Simulation summary

CaPd4In2Ga [R-3m] was studied in DFT-r2SCAN, where its C_abs/V of a small sphere in water (400–700 nm) equals 30 μm²/μm³ and its C_abs/V of a small sphere in water (700–1350 nm) equals 3.9 μm²/μm³. Within DFT-r2SCAN, Sr2Pd3AsP2 [Immm] is found to have a bulk resistivity times mean free path along the axis where the product is largest of 60.4 ×10⁻¹⁶ Ω m². Ca2GeS3 [C2/c] was studied in SevenNet-l3i5 (machine-learned potential) (remark: without LO-TO splitting), where its ω_max(Γ) equals 248 cm^-1. Within DFT-r2SCAN, Sr2La2MgTi3O12 [P1] (remark: signs depend on the cell's orientation) is found to have a piezoelectric constant d11 of -16.0 pC/N, a piezoelectric constant d12 of -8.9 pC/N, a piezoelectric constant d13 of 5.9 pC/N, a piezoelectric constant d14 of 0.9 pC/N, a piezoelectric constant d15 of -5.9 pC/N and a piezoelectric constant d16 of -6.7 pC/N. In2AlP2As [P-3m1] was studied in SG4, where its softest optical mode frequency at q = 0 (negative if unstable) equals 85.10 cm^-1. NiTeF2 [R-3m] was studied in r2SCAN+U+rVV10, where its plasma energy ħω_p equals 6.43 eV, its rms band velocity at the Fermi level equals 10.7 ×10⁵ m/s, its ρ·λ equals 15.9 ×10⁻¹⁶ Ω m², its largest intraband plasma frequency equals 7.88 eV, its best-axis ρλ equals 10.6 ×10⁻¹⁶ Ω m² and its spin polarization P of the electric current equals 0.0 %. Within DFT-HSE06, Rb2AlH2F3 [Cmmm] is found to have a calculated smallest direct band-gap energy E_g,dir of 5.75 eV. Within DFT-r2SCAN, C14 WBe2 [P6_3/mmc] is found to have a D_calc of 10.75 g cm⁻³, a signed distance to the hull of all other phases (positive above) of -97 meV per atom, a cohesive energy (E_coh) of 5.51 eV/atom and a density of states at the Fermi level of 0.31 per eV per atom. In experiments on it, the density is 10.744 g/cm³ (X-ray density). Mn3O4F2 [P-1] was studied in r2SCAN+U, where its hydrostatic pressure coefficient of the energy gap equals 2.1 meV/GPa, its calculated dE_g/d ln V equals -0.39 eV, its log-log slope of magnetic moment versus volume equals 0.33 and its bulk modulus equals 186 GPa. Within DFT-r2SCAN, Sr3CuIn3 [C2/m] is found to have a principal EFG component V_zz at the Cu site of -4.21 ×10²¹ V/m², a Cu quadrupolar asymmetry parameter η_Q of 0.26, an absolute value of eQV_zz/h at the copper nucleus of 22.4 MHz and a highest-frequency Cu NQR line of 11.3 MHz. Within r2SCAN+rVV10, C26H32N8O6S2 [P-1] is found to have an energy above hull (E_hull) of 222 meV per atom, a cohesive energy (E_coh) of 4.75 eV/atom and a D_calc of 1.40 g cm⁻³. Within mBEEF, HfTiSn2S8 [P3m1] (remark: doubtful: it includes the strain energy of another functional's geometry) is found to have a formation energy from the elements of -0.97 eV/atom. Within DFT-r2SCAN, RbNa2B6O10Br [Pnma] is found to have an electron effective mass for density of states calculations of 0.54 m₀, an electron effective density of states (Nc) at 300 K of 9.8e+18 cm^-3, a gap to the next-higher conduction band of 0.60 eV, a valence-band hole effective mass of 28 m₀, a m_h* (DOS) of 18 m₀ and a VB effective density of states at 300 K of 1.9e+21 cm^-3. Within r2SCAN+rVV10, melt-quenched amorphous Ge24Se60S16 (remark: a learned potential made the glass) is found to have an electronic dielectric constant of 5.67 and a static dielectric constant ε_0 of 7.38. Within r2SCAN+rVV10, the (010) face of Ge2P2S6 [Pc] is found to have a semilocal electron affinity χ = E_vac − E_C of 3.76 eV and a surface semilocal ionization energy of 6.11 eV. a cubic SrSe(100)/cubic PbSe(100) junction was studied in r2SCAN+rVV10, where its ideal work of separation equals 0.866 J/m^2, its d_min (film–substrate) equals 3.09 Å and its interface dipole barrier equals -0.766 eV. RuCd2 [P4/mmm] (on the lattice of RuIn2) was studied in DFT-PBEsol (remark: without LO-TO splitting), where its ω_max(Γ) equals 234 cm^-1. Fm-3m Pd(100) on Pnma SrRuO3(010) was studied in r2SCAN+rVV10, where its ideal work of separation equals 2.43 J/m^2, its d_min (film–substrate) equals 2.00 Å and its Φ(film) − Φ(substrate) equals 0.375 eV. A Zr_Hf center (site 1 of 2) in Hf2InC (hafnium indium carbide) [R3m] (1 in 14) was studied in DFT-HSE06, where its average DOS within approximately ±0.4 eV of the Fermi level equals 0.222 states/eV per atom. Within DFT-r2SCAN, Au3In [I4/mmm] is found to have an average DOS within approximately ±0.2 eV of the Fermi level of 0.297 states/eV per atom and a mean carrier speed at the Fermi energy of 12.14 10⁵ m/s. Within DFT-r2SCAN, CaIr3B2 [P6/mmm] is found to have a C_abs/V of a small sphere in water (400–700 nm) of 12 μm²/μm³ and a C_abs/V of a small sphere in water (700–1350 nm) of 7.6 μm²/μm³. GaCrV2O6 [R3] was studied in r2SCAN+U, where its first moment of the normalized gallium partial phonon density of states equals 221 cm^-1, its first moment of the normalized chromium partial phonon density of states equals 305 cm^-1, its first moment of the normalized vanadium partial phonon density of states equals 295 cm^-1 and its first moment of the normalized oxygen partial phonon density of states equals 458 cm^-1. Ti5PdZn6 [Immm] was studied in DFT-r2SCAN, where its calculated bandgap energy equals 0.00 eV. Within DFT-r2SCAN, TbNbO4 [C2/c] (at 600 K) is found to have a lattice contribution to the thermal conductivity of 2.7 W/(m·K), a κ_L (isotopically pure) of 2.7 W/(m·K), a lattice thermal conductivity at a grain size of 100 nm of 2.3 W/(m·K), a lattice thermal diffusivity of 0.86 mm²/s, a heat capacity at constant volume (C_v) of 3.08 MJ/(m³ K) and a heat-capacity-weighted anharmonic phonon linewidth as a percentage of frequency of 5.2.